DFT results

DFT-PBEsol gives wurtzite gallium monoarsenide (No. 186) a cell volume V (4 atoms) of 90.66 Å³. HSE12 gives In3Ga3Sb2As4 (No. 8) a volume of the conventional unit cell of 656.4 Å³ and a number of atoms in the cell of 24. DFT-r2SCAN predicts that GaAl2NAs2 (No. 44) has a unit cell volume of 217.7 Å³ and a number of atoms in the cell of 12. DFT (LDA) predicts that CoSn17Se35F (No. 8) has a unit-cell volume (Z = 2) of 2590 Å³. DFT-r2SCAN gives Ca2AuGa (Amm2) a unit cell volume of 205.9 Å³ and a number of formula units Z of 2. PET-OMat-S (machine-learned potential) predicts that ZnSiN2 (P3m1) has a unit cell volume of 43.09 Å³, a number of atoms in the cell of 4 and a volume per atom of 10.77 Å³. r2SCAN+rVV10 predicts that Fe3TaSe5 (No. 11) has a unit-cell volume of 383.0 Å³, a number of formula units Z of 2 and a volume per atom of 21.28 Å³. r2SCAN+SOC gives Sc8As3PSb4 (No. 139) a unit-cell volume (32 atoms) of 730.7 Å³. DFT-PBEsol predicts that Nb5Mo3 (No. 123) has a unit-cell volume (Z = 1) of 132.7 Å³. DFT-r2SCAN predicts that Pt3B (No. 182) has a unit-cell volume (Z = 2) of 109.3 Å³. DFT-r2SCAN gives Ca2Ga3Si (Pmm2) a unit-cell volume of 133.1 Å³ and a number of atoms in the cell of 6. r2SCAN+rVV10 predicts that LaAgMgCd4 (No. 123) has a cell volume V (Z = 1) of 172.8 Å³.